DFT-r2SCAN gives In₄Al₂NSb₅ (Pm) a mean distance from the Sb site to its 4 nearest neighbours of 2.762 Å.